{"compound": "ZrNb2N", "space_group": "P4/nmm", "method": "MS-B86bl", "conventional cell volume [Å³]": 122.5, "number of atoms in the cell": 8, "volume per atom [Å³]": 15.32}
{"compound": "WMoS2Se2", "space_group": "P3m1", "method": "GFN1-xTB (tight binding)", "conventional cell volume (12 atoms) [Å³]": 219.2, "volume per atom [Å³]": 18.27}